First-principles data

1. zinc-blende ZnSe (F-43m), Zn on Se's site, in the growth that favours it most: r2SCAN with HSE06 band edges midgap formation energy 2.54 eV
2. CuAlTeSe (Cc), Mg on Al's site, in the growth that favours it most: r2SCAN with HSE06 band edges midgap formation energy 0.19 eV
3. orthorhombic AgAlTeSe (#24), N-for-Se substitution, in the growth regime where the defect forms most readily: r2SCAN+rVV10 with HSE06 band edges midgap formation energy 2.37 eV
4. triclinic CsCa(N₃)₃·H₂O (#2), Cs monovacancy, in equilibrium with the host's decomposition products: r2SCAN with HSE06 band edges (remark: further charges may be stable) midgap formation energy 2.20 eV
5. tetragonal LiTlS (#129), F-for-S substitution, in the growth regime where the defect forms most readily: r2SCAN+rVV10 with HSE06 band edges midgap formation energy 0.20 eV
6. SI2O6 (C2/c), N on O's site, site 8f at 0.22 0.49 0.14, in equilibrium with the phases into which the crystal would decompose: r2SCAN+rVV10 with HSE06 band edges midgap formation energy 3.89 eV
7. tetragonal Nb₂NiRuSn₂ (#122), Ni monovacancy, in the growth regime where the defect forms most readily: r2SCAN with HSE06 band edges midgap formation energy 1.92 eV
8. tetragonal ordered In₀.₅Ga₀.₅As (#122), As-on-Ga antisite, in the growth regime where the defect forms most readily: r2SCAN+rVV10 with HSE06 band edges (remark: further charges may be stable) midgap formation energy 1.23 eV
9. orthorhombic Ba₂OSe (#31), F-for-Se substitution, in the growth regime where the defect forms most readily: r2SCAN+rVV10 with HSE06 band edges midgap formation energy -0.86 eV
10. CuAu-ordered In₀.₅Ga₀.₅P (#115), Si-for-Ga substitution, in the growth regime where the defect forms most readily: r2SCAN with HSE06 band edges midgap formation energy 0.17 eV
11. t-zirconium oxide, Ar in an interstitial position, in the growth regime where the defect forms most readily: r2SCAN with HSE06 band edges (remark: further charges may be stable) midgap formation energy 7.51 eV
12. monoclinic Cu₂CdGeTe₃S (#8), In-for-Cd substitution, in the growth regime where the defect forms most readily: r2SCAN+rVV10 with HSE06 band edges midgap formation energy 0.31 eV
13. Cu2BeSiS4 (I-42m), Be vacancy, in the growth that favours it most: r2SCAN with HSE06 band edges (remark: further charges may be stable) midgap formation energy 0.11 eV
14. monoclinic GeSeS (#14), N-for-Se substitution, in the growth regime where the defect forms most readily: r2SCAN+rVV10 with HSE06 band edges midgap formation energy 3.15 eV
15. SrMg3SiN4 (I41/a), Eu on Sr's site, in the growth that favours it most: r2SCAN with HSE06 band edges midgap formation energy 0.00 eV
16. cubic indium(III) phosphide (#216), Na in an interstitial position, in the growth regime where the defect forms most readily: r2SCAN+rVV10 with HSE06 band edges midgap formation energy 0.49 eV